First-principles data

Pb4CdSe2Te3 (R3m) was studied in r2SCAN+rVV10, where its unit cell volume (hexagonal axes) equals 917.5 Å³, its number of atoms in the cell equals 30 and its volume per atom equals 30.58 Å³.
strontium vanadium phosphide (Sr3VP3) (Cmce) was studied in GGA-PBE, where its unit cell volume (56 atoms) equals 1494 Å³.
barium strontium lanthanum oxide (Ba2SrLaO4) (C2/m) was studied in GGA-PBEsol, where its unit cell volume equals 294.2 Å³ and its number of formula units Z equals 2.
Within SevenNet-l3i5 (machine-learned potential), titanite-type CaAlSiO4F is found to have a unit cell volume of 356.3 Å³ and a number of atoms in the cell of 32.
hafnium zirconium nitride (HfZr7N8) (I4/mmm) was studied in PET-OMat-S (machine-learned potential), where its unit cell volume equals 386.4 Å³ and its number of formula units Z equals 2.
Within r²SCAN, mercury(II) telluride (F-43m) is found to have a unit cell volume (Z = 4) of 283.9 Å³ and a volume per atom of 35.49 Å³.
Mg3O(OH)4 (P-3m1) was studied in r2SCAN+rVV10, where its unit cell volume equals 97.92 Å³, its number of formula units Z equals 1 and its volume per atom equals 8.160 Å³.
barium magnesium silicide (BaMgSi) (P63/mmc) was studied in rMS-RPBEl, where its unit cell volume (Z = 2) equals 186.7 Å³.
diantimony trisulfide (C2/m) was studied in PET-OMat-S+D3(BJ) (machine-learned potential), where its unit cell volume (20 atoms) equals 478.0 Å³.
fluorite-type silicon(IV) oxide (Fm-3m) was studied in r²SCAN, where its unit cell volume equals 92.87 Å³, its number of formula units Z equals 4 and its volume per atom equals 7.739 Å³.
potassium thallium aluminum fluoride (KTl2AlF6) (Fm-3m) was studied in SevenNet-l3i5 (machine-learned potential), where its unit cell volume equals 683.9 Å³ and its number of formula units Z equals 4.
intermetallic LiPdPt6 (Fm-3m) was studied in r²SCAN, where its unit cell volume equals 471.4 Å³ and its number of formula units Z equals 4.
Within r²SCAN, zirconium iridium phosphide (Zr2IrP) (P21/m) is found to have a unit cell volume of 145.5 Å³ and a number of atoms in the cell of 8.
cesium platinum arsenide (Cs2PtAs2) (Cmcm) was studied in GGA-PBE, where its unit cell volume (20 atoms) equals 685.6 Å³.
LiIrIn2 (Fm-3m) was studied in PET-OMAD-S (machine-learned potential), where its unit cell volume (16 atoms) equals 267.9 Å³.
Within HSE, intermetallic Mo6RuAl (Pm-3) is found to have a unit cell volume of 119.7 Å³ and a number of atoms in the cell of 8.
Within GGA-PBEsol, ScNiC2 (P4/nmm) is found to have a unit cell volume of 79.72 Å³ and a number of atoms in the cell of 8.
Within r²SCAN, ZrIr6Al5 (Cmmm) is found to have a unit cell volume of 342.5 Å³ and a number of atoms in the cell of 24.
Within GGA-PBE, ordered Hf0.75Zr0.25N (I4/mmm) is found to have a unit cell volume (16 atoms) of 189.1 Å³ and a volume per atom of 11.82 Å³.
Within r2SCAN+D3(BJ)-ATM, lanthanum pyrosilicate (C2/m) is found to have a unit cell volume of 321.2 Å³ and a number of atoms in the cell of 22.
Within r²SCAN, Y4BiS3 (Cmmm) is found to have a unit cell volume (16 atoms) of 378.5 Å³.
SnGeSSe (Pm) was studied in DFT-LDA, where its unit cell volume equals 181.7 Å³ and its number of formula units Z equals 2.
hafnium mercury tin boride (Hf2HgSnB3) (P-3m1) was studied in r²SCAN, where its unit cell volume equals 212.8 Å³, its number of formula units Z equals 2 and its volume per atom equals 15.20 Å³.
ScRhW3O12 (R-3) was studied in r²SCAN, where its unit cell volume (hexagonal axes) equals 1876 Å³, its number of atoms in the cell equals 102 and its volume per atom equals 18.39 Å³.
Cu3PAs (Pmm2) was studied in PET-MAD-S 1.6 (machine-learned potential), where its unit cell volume (5 atoms) equals 80.07 Å³ and its volume per atom equals 16.01 Å³.
Within GGA-PBE, RhCu2Ni (Pmm2) is found to have a unit cell volume of 49.37 Å³ and a number of atoms in the cell of 4.
Within r2SCAN+rVV10, Ag7Te3S (R3m) is found to have a unit cell volume (hexagonal axes, Z = 3) of 769.2 Å³.
La4Se5S (Pm) was studied in HSE, where its unit cell volume equals 298.7 Å³, its number of atoms in the cell equals 10 and its volume per atom equals 29.87 Å³.
Within r2SCAN+SOC, orthorhombic platinum monosilicide is found to have a unit cell volume of 120.3 Å³ and a number of formula units Z of 4.
Within PBE+U, Mg2MnO4 (Pbam) is found to have a unit cell volume of 136.6 Å³, a number of formula units Z of 2 and a volume per atom of 9.760 Å³.
Within HSE, cesium palladium mercury chloride (Cs2PdHg2Cl8) (C2/m) is found to have a unit cell volume (26 atoms) of 857.6 Å³.
WGeO4 (Pnna) was studied in r²SCAN, where its unit cell volume (24 atoms) equals 316.0 Å³.